DFT results

Compound	Space group	Method	Result
Sr2LaWO6	P-1	r2SCAN+U	elastic constant (C45) -0.9 GPa; elastic constant (C46) -4.9 GPa; elastic constant (C56) 4.2 GPa
Co3InN	Pm-3m	r2SCAN	elastic constant (C11) 365 GPa; elastic constant (C12) 140 GPa; elastic constant (C44) 101 GPa
KCO2N5	P21/c	r2SCAN	elastic constant (C46) -2.7 GPa
Ti2MnCo5B2	P4/mbm	r2SCAN	elastic constant (C11) 364 GPa; elastic constant (C12) 83.2 GPa; elastic constant (C13) 163 GPa; elastic constant (C33) 362 GPa; elastic constant (C44) 173 GPa; elastic constant (C66) 135 GPa